Ca<sub>4</sub>MgAl<sub>2</sub>Si<sub>3</sub>O<sub>14</sub> (space group P1, #1) / r2SCAN meta-GGA / theoretical least direct gap: 5.33 eV
MgCd4Se5 (space group I-4), (100) surface, 19.1 Å film / HISS (remark: doubtful: it includes the strain energy of another functional's geometry) / surface energy: 0.71 J/m²
rutile TiO<sub>2</sub> (space group P4<sub>2</sub>/mnm, #136), magnesium–hydrogen defect pair (Mg<sub>Ti</sub>–H<sub>i</sub>) / HSE06 hybrid DFT (remark: sensitive to the host's soft mode; shallow levels aren't counted) / lowest stable charge: -1 e
Ti<sub>4</sub>TaW<sub>3</sub>Al<sub>2</sub> (space group P4mm, #99) / r2SCAN meta-GGA / density: 9.988 g/cm³ / mean distance to the nearest neighbour: 2.736 Å / lattice constant a: 3.265 Å / lattice constant c: 15.25 Å / mean distance from the W site to its first shell of neighbours: 2.819 Å
Sr<sub>2</sub>Pt<sub>3</sub>ZnGe<sub>4</sub> (space group P-4m2, #115) / r2SCAN meta-GGA / nearest neighbours (Pt–Ge): 2.52 Å / nearest neighbours (Zn–Ge): 2.58 Å / nearest neighbours (Sr–Ge): 3.33 Å
MgCd<sub>4</sub>S<sub>5</sub> (space group I-4, #82), native sulfur interstitial (S<sub>i</sub>), growth conditions giving the lowest defect formation energy / r2SCAN+rVV10 with HSE06 band edges / formation energy with Fermi level at valence band top (charge +3): 1.13 eV / formation energy with Fermi level at valence band top (charge +2): 0.66 eV / formation energy with Fermi level at valence band top (charge +1): 0.92 eV / formation energy with Fermi level at valence band top (charge 0): 1.48 eV / formation energy with Fermi level at valence band top (charge -1): 4.55 eV / formation energy with Fermi level at valence band top (charge -2): 7.02 eV
HgCdPo<sub>2</sub> (space group Pnma, #62) / HSE06+D3 / net moment: 0.00 μB per atom
In3VO7 (space group Cmcm), (101) surface / r2SCAN meta-GGA / surface ionization energy: 7.25 eV
TmRh3C (thulium rhodium carbide) (space group Pm-3m, #221) / HSE06 hybrid DFT / undoped conductivity over relaxation time (300 K): 70 ×10¹⁸ per Ω m s / undoped conductivity over relaxation time (600 K): 73 ×10¹⁸ per Ω m s / undoped conductivity over relaxation time (900 K): 79 ×10¹⁸ per Ω m s
Zr<sub>6</sub>RuGa<sub>2</sub> (space group P-62m, #189) / PBEsol+DMFT / largest lasting moment of a d shell in the paramagnet: 0.031 μB / largest instantaneous moment of a d shell: 1.496 μB / mass enhancement of the quasiparticles: 1.008
HfWN<sub>2</sub> (space group P-6, #174) / r2SCAN meta-GGA / lattice constant a: 5.231 Å / lattice constant c: 5.827 Å
Y<sub>3</sub>Cu<sub>3</sub>Al<sub>8</sub> (space group Immm, #71) / r2SCAN meta-GGA / energy of formation: -0.45 eV per atom
InVO<sub>4</sub> (space group Cmcm, #63), under biaxial strain of +3% in the (001) plane, other dimensions fixed / HSE06 hybrid DFT / mean electron mass: 1.86 electron masses
Cs<sub>2</sub>RbVCl<sub>6</sub> (space group Fm-3m, #225) / r2SCAN+U+rVV10 shifted to the HSE06 gap / onset of direct absorption at 10 per μm: 4.55 eV / direct absorption at 589 nm: 0.00 per μm / efficiency of an ideal solar cell 0.5 μm thick by direct absorption: 0.7 %
C<sub>4</sub>H<sub>16</sub>Cl<sub>2</sub>N<sub>2</sub>O<sub>10</sub> (space group P2<sub>1</sub>/c, #14) / r2SCAN+rVV10 / energy of formation: -0.41 eV per atom
Sc<sub>4</sub>NO<sub>3</sub> (space group Pm-3m, #221) / GAM / volume: 11.5 Å³ per atom
KPdPS<sub>4</sub> (space group P4<sub>2</sub>/mnm, #136), (1 0 2)-oriented surface, top layer a half-occupied layer of P, then S, from the bulk band edges / r2SCAN+rVV10 / surface ionization energy: 5.50 eV
BaAu<sub>2</sub>Sn<sub>2</sub> (space group I4/mmm, #139), 119Sn Mössbauer spectroscopy / r2SCAN meta-GGA / isomer shift against CaSnO3 or SnO2 (Sn): 2.03 mm/s / quadrupole splitting (Sn): -0.65 mm/s / field gradient Vzz (Sn): 7.82 ×10²¹ V/m² / field gradient's asymmetry (Sn): 0.00
Na<sub>3</sub>Cr(PO<sub>4</sub>)<sub>2</sub> (space group C2/m, #12) / r2SCAN+U shifted to the HSE06 gap / refractive index at long wavelengths: 1.66 / electronic permittivity: 2.75 / refractive index at 589 nm: 1.68 / birefringence at long wavelengths: 0.019 / birefringence at 589 nm: 0.022 / Abbe number: 50
Sn(100) on SrO(110) (rock salt structure) / r2SCAN+rVV10 (remark: this method failed a lab check: a work of adhesion's change between two substrates) / work of separation: 1.19 J/m² / work of adhesion (at most twice the metal's surface energy): 1.19 J/m² / contact angle: 0 degrees
Cs<sub>2</sub>TiSe<sub>2</sub>S (space group P-1, #2) / r2SCAN+rVV10 / energy above hull: 31 meV/atom / cohesive energy: 4.04 eV/atom / density: 3.76 g/cm³
C15 NbCr<sub>2</sub> / HISS / theoretical band gap: 0.00 eV
SrCaSn<sub>2</sub>O<sub>6</sub> (space group Pmc2<sub>1</sub>, #26) / r2SCAN meta-GGA / rms displacement at 298 K (Sr, a): 0.076 Å / rms displacement at 298 K (Sr, b): 0.076 Å / rms displacement at 298 K (Sr, c): 0.078 Å / rms displacement at 298 K (Ca, a): 0.092 Å / rms displacement at 298 K (Ca, b): 0.085 Å / rms displacement at 298 K (Ca, c): 0.083 Å
PtS<sub>2</sub> (space group Pbca, #61) / r2SCAN+rVV10 / theoretical least direct gap: 1.40 eV / theoretical band gap with spin-orbit coupling: 1.12 eV [measured: PtS2 (P-3m1): band gap = 0.95 eV (layer-type structure)]
SnTa<sub>2</sub>TeO<sub>10</sub> (space group P1, #1) / r2SCAN meta-GGA / net moment: 0.00 μB per atom
HgCd<sub>4</sub>S<sub>5</sub> (space group R3m, #160) / r2SCAN meta-GGA / net moment: 0.00 μB per atom
Ti2WSi2 (space group P4/mbm) / r2SCAN meta-GGA / interband ε2 (0.5 eV): 68 / interband ε2 (0.75 eV): 53 / interband ε2 (1 eV): 39 / interband ε2 (1.25 eV): 33 / interband ε2 (1.5 eV): 25 / interband ε2 (2 eV): 19
Y4BiTeSe2 (space group P2/m) / r2SCAN+rVV10 / bulk modulus: 74 GPa
Lu3Al5O12 (space group Ia-3d) / r2SCAN meta-GGA / density: 6.72 g/cm³ / energy above competing phases: -22 meV/atom / cohesive energy: 6.81 eV/atom [measured: density = 6.67 g/cm³ (garnet)]
TiNb<sub>5</sub> (space group Cmmm, #65), external pressure of 10 GPa / DFT (PBEsol) / volume: 16.4 Å³ per atom
Pd<sub>5</sub>InSn (space group P4/mmm, #123) / r2SCAN meta-GGA / unscreened plasma energy of free electrons: 5.25 eV / least unscreened plasma energy over polarisations: 5.10 eV / plasmonic quality −ε1/ε2 at 633 nm: 0.62 / sunlight absorbed by an opaque piece: 35 % / daylight through a 10 nm film: 25 % / width of hyperbolic range: 0.00 eV
MgMoPoO<sub>6</sub> (space group P2<sub>1</sub>2<sub>1</sub>2, #18) / r2SCAN+rVV10 / energy above hull: 36 meV/atom / cohesive energy: 5.08 eV/atom / density: 6.01 g/cm³ / formation energy with spin-orbit coupling: -1.971 eV/atom